* NdBrCl2 (P2_1/m, No. 11): r2SCAN+rVV10 effective mass of electrons along the crystallographic b axis 1.1 m_e, me* (3° from [10−1]) 1.1 m_e, [101]-direction electron mass 1.4 m_e
* TiAu2Si (Pmmn, No. 59): r²SCAN net spin moment 0.00 μ_B/atom
* Mn3Ir3CrV (P-6m2, No. 187), uniaxial strain ε = +1% along [11-20]: PBEsol wavenumber of the lowest-lying optical phonon at the Brillouin zone centre (negative if imaginary) 106.0 cm-1
* BiKFr2H2F4 (I4/mmm, No. 139): PBEsol wavenumber of the lowest-lying optical phonon at the Brillouin zone centre (negative if imaginary) -51.39 cm-1, relative permittivity εr (electronic contribution, averaged over directions) 3.156, isotropically averaged refractive index n(λ → ∞) 1.777, linear birefringence (e-ray index minus o-ray index) 0.202
* SnCdCu2Se2S2 (Fmm2, No. 42), Co dopant on a Sn site: r2SCAN with HSE06 band edges no. of unpaired electrons for defect charge 0 1, no. of unpaired electrons for defect charge -1 4
* CePdSn (Pnma): r²SCAN mean interband ε″ (800–2500 nm) 25
* ScNaTe2 (R-3m, No. 166), (10-11) face: r2SCAN+rVV10 specific surface energy 0.57 J/m²
* Bi2PbBaK2 (Pmc2_1, No. 26): r2SCAN+rVV10 energy above the convex hull 12 meV atom⁻¹, cohesive energy per atom 2.71 eV per atom, theoretical density 5.83 g/cc, spin-orbit-corrected formation energy per atom -0.666 eV per atom
* ZnAg5 (R32, No. 155): r²SCAN B0 104 GPa
* cubic PbSe(111)/hexagonal MoSe2(0001) interface: r2SCAN+rVV10 with HSE06 band edges band offset VBM(PbSe) − VBM(MoSe2) 1.12 eV
* Y6CrGe2S14 (P1): r²SCAN sulfur 3p occupation number per atom 4.7, mean energy of the filled sulfur 3p states measured from the valence band edge -4.06 eV
* C14H20BClFeOSn (P-1, No. 2): r2SCAN+rVV10 oxygen 2p occupation number per atom 4.3, mean energy of the filled oxygen 2p states measured from the valence band edge -5.61 eV, chlorine 3p occupation number per atom 5.5, mean energy of the filled chlorine 3p states measured from the valence band edge -2.85 eV
* InMgY2 (P4/mmm, No. 123): r²SCAN volume per atom 26.9 Å^3/atom
* InLaS2 (Pmma, No. 51): r2SCAN+SOC density of states N(E) averaged over approximately EF ± 0.2 eV 0.329 states/eV per atom
* barytocalcite barium calcium carbonate: HSE06 computed energy band gap 6.72 eV
* CuRhSr2 (R3m, No. 160): r2SCAN+rVV10 absorptive part of the interband relative permittivity at 3 eV 6.6, absorptive part of the interband relative permittivity at 5 eV 2.6
* ZnCu2Zr3 (Cmmm, No. 65): r²SCAN Cu atomic magnetic moment μ(Cu) 0.08 μB
* RhCuTi3Zr3Hf4 (R3m, No. 160): PET-OMAD-S (machine-learned potential) (remark: doubtful: the cell and its end members may not have kept one structure) excess enthalpy over a mechanical mixture of R-3m Hf4Zr3Ti3Rh2 and R-3m Hf4Zr3Ti3Cu2 -2.211 meV atom⁻¹
* LiWMoO11P2 (Cm, No. 8): r2SCAN+U magnitude of the spin contribution to the molybdenum magnetic moment in the presence of SOC 0.42 μB
* Mn3Co2O8 (C2/m, No. 12): HISS computed largest spacing between adjacent energy levels near the Fermi level 3.373 eV, computed HOMO-LUMO gap 3.373 eV, largest single-site spin moment (m_max) 2.755 μB
* Mg5SrTe6 (C2/m, No. 12): r²SCAN average electron effective mass 0.30 m_e
* AgPd2Si4 (R-3m, No. 166): r²SCAN hyperbolic spectral bandwidth Δ(ħω) 0.00 eV, mean interband ε″ (800–2500 nm) 24
* Ni8Al (I4/mmm), (001) surface, 7.0 Å film: r²SCAN (remark: doubtful: it includes the strain energy of another functional's geometry) specific surface energy 2.51 J/m²
* CoTbSi3 (I4mm, No. 107), (112) face, spin-unpolarized: r²SCAN specific surface energy 1.42 J/m²